Computed values

r2SCAN shifted to the HSE06 gap predicts that LiYF4 (space group I41/a) has a photon energy at which the direct absorption coefficient reaches 1 μm⁻¹ of 10.36 eV, a computed blueshift of the absorption onset from the bandgap of 0.03 eV, a photon energy at which the direct absorption coefficient reaches 10 μm⁻¹ of 10.41 eV, a 589 nm absorption coefficient due to k-conserving transitions of 0.00 per μm and a limiting efficiency of a 0.5-micrometre-thick solar cell based on the direct absorption spectrum of 0.0 %. r2SCAN+rVV10 shifted to the HSE06 gap predicts that C4H6CdN8S2 (space group P21/c) has a photon energy at which the direct absorption coefficient reaches 1 μm⁻¹ of 4.32 eV, a computed blueshift of the absorption onset from the bandgap of 0.06 eV, a photon energy at which the direct absorption coefficient reaches 10 μm⁻¹ of 4.53 eV, a 589 nm absorption coefficient due to k-conserving transitions of 0.00 per μm and a limiting efficiency of a 0.5-micrometre-thick solar cell based on the direct absorption spectrum of 0.0 %. r2SCAN shifted to the HSE06 gap predicts that K3GaF6 (space group P21/c) has a photon energy at which the direct absorption coefficient reaches 1 μm⁻¹ of 8.89 eV, a computed blueshift of the absorption onset from the bandgap of 0.38 eV, a photon energy at which the direct absorption coefficient reaches 10 μm⁻¹ of 9.28 eV, a 589 nm absorption coefficient due to k-conserving transitions of 0.00 per μm and a limiting efficiency of a 0.5-micrometre-thick solar cell based on the direct absorption spectrum of 0.0 %. r2SCAN shifted to the HSE06 gap predicts that monoclinic BiCuF5 (space group C2/c, monoclinic) has a photon energy at which the direct absorption coefficient reaches 1 μm⁻¹ of 4.58 eV, a computed blueshift of the absorption onset from the bandgap of 0.07 eV, a photon energy at which the direct absorption coefficient reaches 10 μm⁻¹ of 5.21 eV, a 589 nm absorption coefficient due to k-conserving transitions of 0.00 per μm and a limiting efficiency of a 0.5-micrometre-thick solar cell based on the direct absorption spectrum of 0.0 %. r2SCAN shifted to the HSE06 gap gives triclinic Na4SeO5 (space group P-1, triclinic) a photon energy at which the direct absorption coefficient reaches 1 μm⁻¹ of 4.27 eV, a computed blueshift of the absorption onset from the bandgap of 0.89 eV, a photon energy at which the direct absorption coefficient reaches 10 μm⁻¹ of 4.98 eV, a 589 nm absorption coefficient due to k-conserving transitions of 0.00 per μm and a limiting efficiency of a 0.5-micrometre-thick solar cell based on the direct absorption spectrum of 0.1 %. r2SCAN+rVV10 shifted to the HSE06 gap gives monoclinic C12H9Cl5FeN3P3 (space group P21/m, monoclinic) a photon energy at which the direct absorption coefficient reaches 1 μm⁻¹ of 3.73 eV, a computed blueshift of the absorption onset from the bandgap of 0.04 eV, a photon energy at which the direct absorption coefficient reaches 10 μm⁻¹ of 3.78 eV, a 589 nm absorption coefficient due to k-conserving transitions of 0.00 per μm and a limiting efficiency of a 0.5-micrometre-thick solar cell based on the direct absorption spectrum of 0.5 %. r2SCAN shifted to the HSE06 gap gives monoclinic SrBi(BF4)F6 (space group P21/c, monoclinic) a photon energy at which the direct absorption coefficient reaches 1 μm⁻¹ of 5.39 eV, a computed blueshift of the absorption onset from the bandgap of 0.44 eV, a photon energy at which the direct absorption coefficient reaches 10 μm⁻¹ of 5.78 eV, a 589 nm absorption coefficient due to k-conserving transitions of 0.00 per μm and a limiting efficiency of a 0.5-micrometre-thick solar cell based on the direct absorption spectrum of 0.0 %. r2SCAN shifted to the HSE06 gap gives ScSnF7 (space group P21/c) a photon energy at which the direct absorption coefficient reaches 1 μm⁻¹ of 7.75 eV, a computed blueshift of the absorption onset from the bandgap of 0.08 eV, a photon energy at which the direct absorption coefficient reaches 10 μm⁻¹ of 8.15 eV, a 589 nm absorption coefficient due to k-conserving transitions of 0.00 per μm and a limiting efficiency of a 0.5-micrometre-thick solar cell based on the direct absorption spectrum of 0.0 %. r2SCAN+rVV10 shifted to the HSE06 gap gives C10H16O5 (space group P1) a photon energy at which the direct absorption coefficient reaches 1 μm⁻¹ of 7.34 eV, a computed blueshift of the absorption onset from the bandgap of 0.28 eV, a photon energy at which the direct absorption coefficient reaches 10 μm⁻¹ of 8.24 eV, a 589 nm absorption coefficient due to k-conserving transitions of 0.00 per μm and a limiting efficiency of a 0.5-micrometre-thick solar cell based on the direct absorption spectrum of 0.0 %. r2SCAN+rVV10 shifted to the HSE06 gap predicts that orthorhombic GaRhO3 (space group Cmc21, orthorhombic) has a photon energy at which the direct absorption coefficient reaches 1 μm⁻¹ of 3.38 eV, a computed blueshift of the absorption onset from the bandgap of 0.10 eV, a photon energy at which the direct absorption coefficient reaches 10 μm⁻¹ of 3.87 eV, a 589 nm absorption coefficient due to k-conserving transitions of 0.00 per μm and a limiting efficiency of a 0.5-micrometre-thick solar cell based on the direct absorption spectrum of 1.8 %. r2SCAN+rVV10 shifted to the HSE06 gap predicts that trigonal NaYMgCl6 (space group P-31c, trigonal) has a photon energy at which the direct absorption coefficient reaches 1 μm⁻¹ of 6.52 eV, a computed blueshift of the absorption onset from the bandgap of 0.14 eV, a photon energy at which the direct absorption coefficient reaches 10 μm⁻¹ of 6.72 eV, a 589 nm absorption coefficient due to k-conserving transitions of 0.00 per μm and a limiting efficiency of a 0.5-micrometre-thick solar cell based on the direct absorption spectrum of 0.0 %. r2SCAN shifted to the HSE06 gap gives hexagonal NaV(NH3)O3 (space group P63, hexagonal) a photon energy at which the direct absorption coefficient reaches 1 μm⁻¹ of 5.52 eV, a computed blueshift of the absorption onset from the bandgap of 0.12 eV, a photon energy at which the direct absorption coefficient reaches 10 μm⁻¹ of 5.55 eV, a 589 nm absorption coefficient due to k-conserving transitions of 0.00 per μm and a limiting efficiency of a 0.5-micrometre-thick solar cell based on the direct absorption spectrum of 0.0 %. r2SCAN+rVV10 shifted to the HSE06 gap predicts that triclinic C4H6CdO6 (space group P-1, triclinic) has a photon energy at which the direct absorption coefficient reaches 1 μm⁻¹ of 4.32 eV, a computed blueshift of the absorption onset from the bandgap of 0.00 eV, a photon energy at which the direct absorption coefficient reaches 10 μm⁻¹ of 5.10 eV, a 589 nm absorption coefficient due to k-conserving transitions of 0.00 per μm and a limiting efficiency of a 0.5-micrometre-thick solar cell based on the direct absorption spectrum of 0.0 %. r2SCAN shifted to the HSE06 gap predicts that Ba4CaZr5O15 (space group P4/m) has a photon energy at which the direct absorption coefficient reaches 1 μm⁻¹ of 5.08 eV, a computed blueshift of the absorption onset from the bandgap of 0.36 eV, a photon energy at which the direct absorption coefficient reaches 10 μm⁻¹ of 5.63 eV, a 589 nm absorption coefficient due to k-conserving transitions of 0.00 per μm and a limiting efficiency of a 0.5-micrometre-thick solar cell based on the direct absorption spectrum of 0.0 %. r2SCAN+rVV10 shifted to the HSE06 gap gives orthorhombic C4H11ClSi (space group Pna21, orthorhombic) a photon energy at which the direct absorption coefficient reaches 1 μm⁻¹ of 6.88 eV, a computed blueshift of the absorption onset from the bandgap of 0.06 eV, a photon energy at which the direct absorption coefficient reaches 10 μm⁻¹ of 7.01 eV, a 589 nm absorption coefficient due to k-conserving transitions of 0.00 per μm and a limiting efficiency of a 0.5-micrometre-thick solar cell based on the direct absorption spectrum of 0.0 %. r2SCAN shifted to the HSE06 gap gives Li3SbO4 (space group P2/c) a photon energy at which the direct absorption coefficient reaches 1 μm⁻¹ of 5.44 eV, a computed blueshift of the absorption onset from the bandgap of 0.30 eV, a photon energy at which the direct absorption coefficient reaches 10 μm⁻¹ of 5.81 eV, a 589 nm absorption coefficient due to k-conserving transitions of 0.00 per μm and a limiting efficiency of a 0.5-micrometre-thick solar cell based on the direct absorption spectrum of 0.0 %. r2SCAN+U+rVV10 shifted to the HSE06 gap gives monoclinic cesium hexachlorotitanate(III) (Cs3TiCl6) (space group C2/c, monoclinic) a photon energy at which the direct absorption coefficient reaches 1 μm⁻¹ of 4.74 eV, a computed blueshift of the absorption onset from the bandgap of 1.93 eV, a photon energy at which the direct absorption coefficient reaches 10 μm⁻¹ of 4.91 eV, a 589 nm absorption coefficient due to k-conserving transitions of 0.00 per μm and a limiting efficiency of a 0.5-micrometre-thick solar cell based on the direct absorption spectrum of 0.4 %. r2SCAN+rVV10 shifted to the HSE06 gap predicts that monoclinic Cs3La2AcS6 (space group C2/m, monoclinic) has a photon energy at which the direct absorption coefficient reaches 1 μm⁻¹ of 3.55 eV, a computed blueshift of the absorption onset from the bandgap of 0.14 eV, a photon energy at which the direct absorption coefficient reaches 10 μm⁻¹ of 3.77 eV, a 589 nm absorption coefficient due to k-conserving transitions of 0.00 per μm and a limiting efficiency of a 0.5-micrometre-thick solar cell based on the direct absorption spectrum of 1.0 %. r2SCAN shifted to the HSE06 gap gives orthorhombic La3YV4O16 (space group C222, orthorhombic) a photon energy at which the direct absorption coefficient reaches 1 μm⁻¹ of 4.84 eV, a computed blueshift of the absorption onset from the bandgap of 0.28 eV, a photon energy at which the direct absorption coefficient reaches 10 μm⁻¹ of 5.21 eV, a 589 nm absorption coefficient due to k-conserving transitions of 0.00 per μm and a limiting efficiency of a 0.5-micrometre-thick solar cell based on the direct absorption spectrum of 0.0 %. r2SCAN+rVV10 shifted to the HSE06 gap predicts that rhombohedral Rb2MgCdCl6 (space group R-3m, rhombohedral) has a photon energy at which the direct absorption coefficient reaches 1 μm⁻¹ of 5.49 eV, a computed blueshift of the absorption onset from the bandgap of 0.39 eV, a photon energy at which the direct absorption coefficient reaches 10 μm⁻¹ of 6.37 eV, a 589 nm absorption coefficient due to k-conserving transitions of 0.00 per μm and a limiting efficiency of a 0.5-micrometre-thick solar cell based on the direct absorption spectrum of 0.0 %. r2SCAN+rVV10 shifted to the HSE06 gap predicts that monoclinic C14H19NO (space group Pc, monoclinic) has a photon energy at which the direct absorption coefficient reaches 1 μm⁻¹ of 5.28 eV, a computed blueshift of the absorption onset from the bandgap of 0.13 eV, a photon energy at which the direct absorption coefficient reaches 10 μm⁻¹ of 5.55 eV, a 589 nm absorption coefficient due to k-conserving transitions of 0.00 per μm and a limiting efficiency of a 0.5-micrometre-thick solar cell based on the direct absorption spectrum of 0.0 %. r2SCAN+U shifted to the HSE06 gap predicts that trigonal AgMnRhCl6 (space group P-31c, trigonal) has a photon energy at which the direct absorption coefficient reaches 1 μm⁻¹ of 2.90 eV, a computed blueshift of the absorption onset from the bandgap of 0.11 eV, a photon energy at which the direct absorption coefficient reaches 10 μm⁻¹ of 2.97 eV, a 589 nm absorption coefficient due to k-conserving transitions of 0.00 per μm and a limiting efficiency of a 0.5-micrometre-thick solar cell based on the direct absorption spectrum of 5.8 %. r2SCAN shifted to the HSE06 gap gives monoclinic alumina (Al2O3) (space group P21/c, monoclinic) a photon energy at which the direct absorption coefficient reaches 1 μm⁻¹ of 6.57 eV, a computed blueshift of the absorption onset from the bandgap of 0.19 eV, a photon energy at which the direct absorption coefficient reaches 10 μm⁻¹ of 7.59 eV, a 589 nm absorption coefficient due to k-conserving transitions of 0.00 per μm and a limiting efficiency of a 0.5-micrometre-thick solar cell based on the direct absorption spectrum of 0.0 %. r2SCAN+rVV10 shifted to the HSE06 gap predicts that triclinic C14H15N3O5S2 (space group P1, triclinic) has a photon energy at which the direct absorption coefficient reaches 1 μm⁻¹ of 3.20 eV, a computed blueshift of the absorption onset from the bandgap of 0.28 eV, a photon energy at which the direct absorption coefficient reaches 10 μm⁻¹ of 4.27 eV, a 589 nm absorption coefficient due to k-conserving transitions of 0.00 per μm and a limiting efficiency of a 0.5-micrometre-thick solar cell based on the direct absorption spectrum of 2.1 %. r2SCAN shifted to the HSE06 gap predicts that monoclinic AgIn(SO4)2 (space group C2/m, monoclinic) has a photon energy at which the direct absorption coefficient reaches 1 μm⁻¹ of 5.07 eV, a computed blueshift of the absorption onset from the bandgap of 0.76 eV, a photon energy at which the direct absorption coefficient reaches 10 μm⁻¹ of 7.38 eV, a 589 nm absorption coefficient due to k-conserving transitions of 0.00 per μm and a limiting efficiency of a 0.5-micrometre-thick solar cell based on the direct absorption spectrum of 0.0 %. r2SCAN+rVV10 shifted to the HSE06 gap predicts that triclinic C4H10TeS2Br4 (space group P1, triclinic) has a photon energy at which the direct absorption coefficient reaches 1 μm⁻¹ of 2.99 eV, a computed blueshift of the absorption onset from the bandgap of 0.06 eV, a photon energy at which the direct absorption coefficient reaches 10 μm⁻¹ of 3.03 eV, a 589 nm absorption coefficient due to k-conserving transitions of 0.00 per μm and a limiting efficiency of a 0.5-micrometre-thick solar cell based on the direct absorption spectrum of 4.6 %. r2SCAN shifted to the HSE06 gap predicts that tetragonal silver bismuth tungstate (AgBiW2O8) (space group I-4, tetragonal) has a photon energy at which the direct absorption coefficient reaches 1 μm⁻¹ of 4.00 eV, a computed blueshift of the absorption onset from the bandgap of 0.12 eV, a photon energy at which the direct absorption coefficient reaches 10 μm⁻¹ of 4.43 eV, a 589 nm absorption coefficient due to k-conserving transitions of 0.00 per μm and a limiting efficiency of a 0.5-micrometre-thick solar cell based on the direct absorption spectrum of 0.0 %. r2SCAN shifted to the HSE06 gap gives tetragonal Ba2CeO4 (space group I4/mmm, tetragonal) a photon energy at which the direct absorption coefficient reaches 1 μm⁻¹ of 4.51 eV, a computed blueshift of the absorption onset from the bandgap of 0.14 eV, a photon energy at which the direct absorption coefficient reaches 10 μm⁻¹ of 5.11 eV, a 589 nm absorption coefficient due to k-conserving transitions of 0.00 per μm and a limiting efficiency of a 0.5-micrometre-thick solar cell based on the direct absorption spectrum of 0.0 %. r2SCAN shifted to the HSE06 gap gives orthorhombic Rb2Li14Sn3O14 (space group Immm, orthorhombic) a photon energy at which the direct absorption coefficient reaches 1 μm⁻¹ of 5.30 eV, a computed blueshift of the absorption onset from the bandgap of 0.16 eV, a photon energy at which the direct absorption coefficient reaches 10 μm⁻¹ of 5.86 eV, a 589 nm absorption coefficient due to k-conserving transitions of 0.00 per μm and a limiting efficiency of a 0.5-micrometre-thick solar cell based on the direct absorption spectrum of 0.0 %. r2SCAN+rVV10 shifted to the HSE06 gap predicts that monoclinic TlCdCl2F (space group P21/m, monoclinic) has a photon energy at which the direct absorption coefficient reaches 1 μm⁻¹ of 4.81 eV, a computed blueshift of the absorption onset from the bandgap of 0.19 eV, a photon energy at which the direct absorption coefficient reaches 10 μm⁻¹ of 5.34 eV, a 589 nm absorption coefficient due to k-conserving transitions of 0.00 per μm and a limiting efficiency of a 0.5-micrometre-thick solar cell based on the direct absorption spectrum of 0.0 %. r2SCAN shifted to the HSE06 gap predicts that TlSbB2O6 (space group Cc) has a photon energy at which the direct absorption coefficient reaches 1 μm⁻¹ of 4.72 eV, a computed blueshift of the absorption onset from the bandgap of 0.16 eV, a photon energy at which the direct absorption coefficient reaches 10 μm⁻¹ of 5.26 eV, a 589 nm absorption coefficient due to k-conserving transitions of 0.00 per μm and a limiting efficiency of a 0.5-micrometre-thick solar cell based on the direct absorption spectrum of 0.0 %. r2SCAN shifted to the HSE06 gap gives trigonal FrTaTeO6 (space group P312, trigonal) a photon energy at which the direct absorption coefficient reaches 1 μm⁻¹ of 4.65 eV, a computed blueshift of the absorption onset from the bandgap of 0.93 eV, a photon energy at which the direct absorption coefficient reaches 10 μm⁻¹ of 5.24 eV, a 589 nm absorption coefficient due to k-conserving transitions of 0.00 per μm and a limiting efficiency of a 0.5-micrometre-thick solar cell based on the direct absorption spectrum of 0.1 %.